Calculated properties

[LDA] monoclinic ordered Cd0.5Hg0.5Se0.75S0.25 (#6) (remark: doubtful: it includes the strain energy of another functional's geometry): energy of formation = -0.38 eV/atom
[r2SCAN+rVV10] orthorhombic C8H18ClLiN2O4 (#43): electron mass (along c) = 3.7 m_e, electron mass (along b) = 4.6 m_e, electron mass (along a) = 5.0 m_e
[SevenNet-0 (machine-learned potential)] tetragonal CuAcOTe (#129) (remark: without LO-TO splitting): top optical phonon = 391 cm-1
[r²SCAN] trigonal SnGa2Au2Ba (#164): mean Bader charge (Ba) = 1.27 e, mean Bader charge (Au) = -1.00 e, mean Bader charge (Ga) = 0.16 e, mean Bader charge (Sn) = 0.41 e